| Crystal | Space group | Functional | Result |
|---|---|---|---|
| CsF6MnTl | Imma, no. 74 | PBE+U | cell volume 721.4 Å³; number of formula units Z 4; volume per atom 20.04 Å³ |
| AuCuSn | F-43m, no. 216 | SevenNet-0 (machine-learned potential) | cell volume (12 atoms) 248.8 Å³ |
| AlB2Ga2N5 | R3m, no. 160 | DFT-PBEsol | cell volume (hexagonal axes, 30 atoms) 268.8 Å³; volume per atom 8.962 Å³ |
| In5MgPt3Te | Fmm2, no. 42 | DFT-PBEsol | cell volume 1694 Å³; number of formula units Z 8 |